First-principles data

TlCu2VTe4 in Cc by r2SCAN+rVV10 → unit-cell volume 915.5 Å³, number of formula units Z 4, volume per atom 28.61 Å³
Cu2ZnGa2Se5 in C2 by hybrid DFT (HSE06) → unit cell volume 448.0 Å³, number of atoms in the cell 20